First-principles data

| Formula | Symmetry | Functional | Result |
|---|---|---|---|
| BaHgCr2O8 | R-3 | r2SCAN | quadrupole coupling size (Cr) 7.67 MHz; highest NQR line (Cr) 3.84 MHz |
| MgHfWO6 | P4_2nm | r2SCAN | quadrupole coupling size (Hf) 961 MHz; highest NQR line (Hf) 206 MHz; field gradient Vzz (W) -10.1 ×10²¹ V/m²; field gradient's asymmetry (W) 0.58 |